Simulation summary

Calculations on the Sc-Mg-Pd-Ag compound Sc<sub>5</sub>Mg<sub>2</sub>Pd<sub>2</sub>Ag in P4/mbm with r2SCAN yield a hull distance of 43 meV atom⁻¹, a cohesion energy of 3.88 eV per atom, a N(E<sub>F</sub>) of 0.62 per eV per atom, a bare electronic specific heat coefficient γ of 14.5 mJ/(mol K²) and a ρ of 4.56 g/cm3. Calculations on BaHfN2 in P4/nmm with r2SCAN, harmonic, at constant volume yield a C<sub>V</sub>(298 K) from r2SCAN harmonic phonons of 82.0 J/(mol K).